Simulation summary

Q: What does DFT-PBEsol give for PrLi3Sb2 (space group P-3m1, no. 164)?
A: The unit cell volume (6 atoms) is 129.6 Å³.